Simulation summary

Calculations on NH4Al(CO3)(OH)2 (Pnma) with r²SCAN+rVV10 yield a vibrational entropy at 50 K of 7 J/(mol K), a vibrational entropy at 100 K of 29 J/(mol K), a vibrational entropy at 200 K of 85 J/(mol K), a vibrational entropy at 298 K of 139 J/(mol K), a vibrational entropy at 600 K of 276 J/(mol K) and a vibrational entropy at 1000 K of 406 J/(mol K).
With r²SCAN+U, we obtain for Y3VO5(OH)3 (P21/m) a vibrational entropy at 50 K of 10 J/(mol K), a vibrational entropy at 100 K of 51 J/(mol K), a vibrational entropy at 200 K of 153 J/(mol K), a vibrational entropy at 298 K of 244 J/(mol K), a vibrational entropy at 600 K of 448 J/(mol K) and a vibrational entropy at 1000 K of 618 J/(mol K).
With r²SCAN+rVV10, we obtain for tetragonal Ag2CdSiTe4 (#121) a vibrational entropy at 50 K of 82.4 J/(mol K), a vibrational entropy at 100 K of 170.4 J/(mol K), a vibrational entropy at 200 K of 286.4 J/(mol K), a vibrational entropy at 298 K of 361.6 J/(mol K), a vibrational entropy at 600 K of 497.6 J/(mol K) and a vibrational entropy at 1000 K of 599.2 J/(mol K).
With r2SCAN, we obtain for monoclinic CaVOSe2 (#12) a vibrational entropy at 50 K of 13.0 J/(mol K), a vibrational entropy at 100 K of 47.5 J/(mol K), a vibrational entropy at 200 K of 108.0 J/(mol K), a vibrational entropy at 298 K of 150.5 J/(mol K), a vibrational entropy at 600 K of 233.0 J/(mol K) and a vibrational entropy at 1000 K of 295.5 J/(mol K).